1. In2SeS (Pmn21): PBE volume of the unit cell (8 atoms) 220.6 Å³, volume per atom 27.58 Å³
2. Ti5Ta4Pt (P4/mmm): PBEsol volume of the unit cell 164.9 Å³, number of atoms in the cell 10, volume per atom 16.49 Å³
3. InAlVCl6 (P-31c): r2SCAN+U+rVV10 volume of the unit cell 473.2 Å³, number of formula units Z 2
4. Ti2TaSn (Ama2): MACE-MPA-0 (machine-learned potential) volume of the unit cell (16 atoms) 289.5 Å³
5. ScAlN2 (Cmmm): PBEsol volume of the unit cell 237.8 Å³, number of formula units Z 6
6. K3LiMn2Br9 (P-3m1): r2SCAN+U+rVV10 volume of the unit cell 428.2 Å³, number of atoms in the cell 15
7. InAlAsSb (P-4m2): MACE-MPA-0 (machine-learned potential) volume of the unit cell 235.4 Å³, number of formula units Z 2
8. Cu15Sb4BTe20 (I-4): r2SCAN volume of the unit cell (80 atoms) 2155 Å³
9. HfV3WOs (R3m): r2SCAN volume of the unit cell (hexagonal axes) 273.4 Å³, number of formula units Z 3
10. AlP (R3m): r2SCAN volume of the unit cell (hexagonal axes) 370.1 Å³, number of formula units Z 9
11. wurtzite InN (P63mc): AM05 volume of the unit cell 61.87 Å³, number of formula units Z 2, volume per atom 15.47 Å³
12. Ta2AgCu (P4mm): LAK volume of the unit cell (Z = 1) 69.23 Å³, volume per atom 17.31 Å³
13. SrPd3Au2 (P6/mmm): PET-OMat-S (machine-learned potential) volume of the unit cell (Z = 1) 121.0 Å³
14. TlSrI3 (Cmcm): PBEsol volume of the unit cell 823.6 Å³, number of formula units Z 4, volume per atom 41.18 Å³
15. PdAuSnSb (P3m1): PBE volume of the unit cell 90.89 Å³, number of formula units Z 1, volume per atom 22.72 Å³
16. Sc6FeCu5 (Immm): r2SCAN volume of the unit cell 402.7 Å³, number of formula units Z 2, volume per atom 16.78 Å³
17. BaFeRhP2 (I-4m2): r2SCAN volume of the unit cell 189.0 Å³, number of atoms in the cell 10
18. CuPt-ordered InGaSb2: PET-OMAD-S (machine-learned potential) volume of the unit cell (hexagonal axes, 12 atoms) 379.0 Å³
19. AlVO4 (Cmcm): r2SCAN+D3(BJ)-ATM volume of the unit cell 256.0 Å³, number of formula units Z 4
20. Ga3AlSb4 (Amm2): PBEsol volume of the unit cell 459.7 Å³, number of atoms in the cell 16, volume per atom 28.73 Å³
21. Na3LiBr4 (P-43m): r2SCAN+D3(BJ) volume of the unit cell 252.4 Å³, number of formula units Z 1
22. Fe2Ru5Si (Pbam): r2SCAN (remark: not the ground state) volume of the unit cell 207.4 Å³, number of formula units Z 2
23. LiCaBi (P63/mmc): r2SCAN volume of the unit cell 156.4 Å³, number of formula units Z 2
24. MnFePd (I4mm): MACE-MPA-0 (machine-learned potential) (remark: doubtful: it relaxed to a cell whose proportions differ from the given one's by over 8%) volume of the unit cell (Z = 2) 82.65 Å³, volume per atom 13.77 Å³
25. MgCd3Te4 (Pmm2): r2SCAN volume of the unit cell 279.0 Å³, number of formula units Z 1
26. Sr2Ni3Te2O12 (C2): r2SCAN volume of the unit cell 510.3 Å³, number of formula units Z 2, volume per atom 13.43 Å³
27. Se11Br2 (C2): r2SCAN+rVV10 volume of the unit cell (26 atoms) 727.7 Å³
28. Ba4Mg (I4/m): r2SCAN volume of the unit cell (10 atoms) 562.3 Å³
29. UAl (Pmma): r2SCAN volume of the unit cell 73.68 Å³, number of atoms in the cell 4
30. spinel ZnIn2O4 (Fd-3m): r2SCAN0 volume of the unit cell (56 atoms) 696.6 Å³
31. ScAlSb2 (R3m): PET-OMat-S (machine-learned potential) volume of the unit cell (hexagonal axes, 12 atoms) 397.5 Å³
32. MnCu5Al (P4/mmm): HSE06 (remark: not the ground state) volume of the unit cell 98.98 Å³, number of formula units Z 1